Calculated properties

Calculations on CrTiTaO6 in P312, #149 with r2SCAN meta-GGA yield a total magnetic moment of 0.00 μB per formula unit.
Calculations on CaGdCu2Ge2 in P-3m1, #164 with r2SCAN meta-GGA yield a magnetic moment per formula unit of 7.06 μB.
Calculations on Fe3PtNi2 in Pmma, #51 with DFT-LDA (remark: another spin order may be lower) yield a magnetic moment of 9.33 μB per formula unit.
With r2SCAN meta-GGA, we obtain for La2RuOsSi2 in P-4m2 a total magnetic moment of 0.00 μB/formula unit.
Calculations on OsHBr2Cl4 in C2/m, #12 with r2SCAN+D3(BJ) (remark: another spin order may be lower) yield a net magnetic moment of 3.00 μB/formula unit.
With MS2, we obtain for MoV3O8 in C2/m, #12 (remark: another spin order may be lower) a total magnetic moment per formula unit of 5.00 μB.
With r2SCAN meta-GGA, we obtain for Ti3PtCuAl10 in P4/mmm, #123 a magnetic moment of 0.00 μB per formula unit.
Calculations on Cs3SbO in P-4m2, #115 with r2SCAN meta-GGA yield a total spin moment per formula unit of 0.00 μB.
Calculations on DySbTe3 in R3m with HSE06+D3 (remark: 4f moments left out) yield a magnetic moment of 0.00 μB per formula unit.
Calculations on Sc2AlGe in Fm-3m with DFT (PBEsol) yield a net magnetic moment of 0.00 μB/formula unit.
Calculations on Na2Ti2As2O in I4/mmm, #139 with RPBE (remark: in its own antiferromagnetic order) yield a magnetic moment of 0.00 μB per formula unit.
Calculations on Hf3SnO8 in P1, #1 with r2SCAN meta-GGA yield a magnetic moment of 0.00 μB/formula unit.